Computed values

formula; symmetry; method; speed of sound (shear waves, polycrystal) [km/s]; θD from the mean sound velocity [K]
SiSn; R-3m; DFT-PBEsol; 2.117; 236.5